Simulation summary

## zinc-blende BeTe(110)/cubic GaAs(110) interface
r2SCAN+rVV10 results
remark: this method missed its lab check
conduction offset (film less substrate): 0.91 eV

## tetragonal CuGaS₂(110)/cubic AlP(110) interface
r2SCAN+rVV10 with HSE06 band edges results
remark: this method missed its lab check
conduction offset (film less substrate): 0.20 eV